First-principles data

At the revTPSS level, TaVN2 in P4/mmm (remark: doubtful) shows a volume of the conventional unit cell of 39.59 Å³ and a number of formula units Z of 1.
According to HSE, SbAsO4 in P21/m has a volume of the conventional unit cell (12 atoms) of 195.5 Å³.
At the MACE-MPA-0 (machine-learned potential) level, Au7Al3 in C2/m shows a volume of the conventional unit cell (20 atoms) of 344.4 Å³ and a volume per atom of 17.22 Å³.
According to r²SCAN, SrMgAu2Sn in I-4m2 has a volume of the conventional unit cell (10 atoms) of 241.6 Å³ and a volume per atom of 24.16 Å³.
According to GFN1-xTB (tight binding), ordered AlAs0.75P0.25 in P-43m has a volume of the conventional unit cell (8 atoms) of 172.4 Å³ and a volume per atom of 21.55 Å³.
At the GGA-PBEsol level, Cu2SiO4 in I-42m (remark: not the ground state; doubtful) shows a volume of the conventional unit cell of 157.0 Å³, a number of atoms in the cell of 14 and a volume per atom of 11.21 Å³.
At the GGA-PBE level, SiGeO4 in Cmmm shows a volume of the conventional unit cell of 106.4 Å³, a number of atoms in the cell of 12 and a volume per atom of 8.867 Å³.
At the r²SCAN level, SnSiGe2Se8 in C2 shows a volume of the conventional unit cell of 694.4 Å³ and a number of atoms in the cell of 24.